At the DFT (r2SCAN) level, Ti$_6$GeN (R$\bar{3}$m) shows a 3d orbital population per Ti atom (occupied states) of 2.9, an occupied Ti 3d band center relative to the Fermi level of -1.54 eV, a 4s orbital population per Ge atom (occupied states) of 1.4, an occupied Ge 4s band center relative to the Fermi level of -9.32 eV, a 4p orbital population per Ge atom (occupied states) of 3.4 and an occupied Ge 4p band center relative to the Fermi level of -3.15 eV.